Computed values

According to r²SCAN, BaP2Pd2Sr (P-3m1) has a field gradient Vzz (Ba) of -10.9 ×10²¹ V/m², a field gradient's asymmetry (Ba) of 0.00, a quadrupole coupling size (Ba) of 62.3 MHz, a highest NQR line (Ba) of 31.1 MHz, a field gradient Vzz (Sr) of -2.97 ×10²¹ V/m² and a field gradient's asymmetry (Sr) of 0.00.
According to r²SCAN, LaPd2Al10 (Fmmm) has a resistivity times mean free path along worst axis of 19.7 ×10⁻¹⁶ Ω m².
At the HSE06+SOC level, electrons in CaAg2Te2 (P-3m1) shows a highest power factor over relaxation time (with a coefficient of at least 100 microvolt per K, 900 K) of 7.7 ×10¹⁰ W/(m K² s).
At the HSE06 level, SrPtBr6 (R-3) (on the lattice of SrNiBr6) shows a bulk modulus of 29 GPa.
According to r²SCAN+DMFT at 600 K with a fixed double counting, paramagnetic, NiPd2Zn (P4/mmm) (double counting: fixed, bands: r2scan, kelvin: 600) has a paramagnet's gap by DMFT of 0.0 eV, a paramagnet's largest lasting local moment along one axis by DMFT of 0.62 μB and a largest instantaneous local moment along one axis by DMFT of 1.01 μB.
At the r²SCAN level, Al3C3Cr2V4 (C2/c) shows a largest spin moment within a sphere of 1.46 μB and a best other order less best altermagnet of -120 meV per magnetic atom.
According to r²SCAN shifted to the HSE06 gap, CuS3SnY (P2_1/m) has a refractive index at long wavelengths of 2.79, an electronic permittivity of 7.80, a refractive index at 589 nm of 3.08, a birefringence at long wavelengths of 0.057, a birefringence at 589 nm of 0.074 and an onset of direct absorption at 1 per μm of 2.49 eV.
According to r²SCAN+U and HSE06, TaMoO4 (I41md) (remark: signs depend on the cell's orientation) has a piezoelectric stress coefficient (e15) of 0.69 C/m², a piezoelectric stress coefficient (e31) of 0.09 C/m² and a piezoelectric stress coefficient (e33) of -2.25 C/m².